First-principles data

Crystal, Symmetry, Case, Method, Result
Pd5Ge, "C2/m, no. 12", "(010) facet, Pd5Ge-terminated, with Pd5Ge beneath", DFT (r2SCAN), outward displacement of the outermost Ge atoms relative to the slab centre -0.14 Å
La2SrTe4, "I-42d, no. 122", -, r2SCAN+rVV10, electron effective mass in the ab plane 0.75 m_0; electron effective mass me* along the c direction 0.45 m_0
MgGeTe2, "R-3m, no. 166", N(Te), hybrid DFT (HSE06), (−/0) CTL above the VBM 0.00 eV; (−/0) CTL below the CBM 0.63 eV
Al6Fe6Cu3Mn, "C2, no. 5", biaxially strained by -1% in the (010) plane, PET-OMat-S (machine-learned potential), elastic strain energy 2.446 meV/atom; average in-plane stress (tensile positive) -3.317 GPa